Calculated properties

AgSc₂O₂(PO₄) [P2₁/c] was studied in PET-MAD, harmonic, on a structure that the potential relaxed and DFT didn't, where its upper edge divided by lower edge of the lowest-frequency gap in the phonon spectrum computed with a machine-learning force field (1 without a gap) equals 1.05, its E_ZP (ML potential) equals 75.2 meV/atom and its MLIP vibrational entropy S_vib at 298 K equals 196 J/(mol K). Within PBEsol+DMFT, TiPdSi [P-6m2] (cell parameters taken from ScPdSi) is found to have an electronic specific heat coefficient of 8.775 mJ/(mol K²). Within PBEsol+DMFT, Ta₂NbP₃ (10-10) [R32] (thickness t = 4.9 Å) is found to have an electronic specific heat coefficient of 11.340 mJ/(mol K²). Within DFT (r2SCAN), MnCoGe [P-62m] is found to have a convex hull distance ΔE_hull of 83 meV/atom, a cohesive energy E_c of 4.10 eV atom⁻¹, a DOS at the Fermi level of 0.43 per eV per atom, a band value of the electronic specific heat coefficient of 3.06 mJ/(mol K²) and a mass per unit volume of 8.15 g/cc.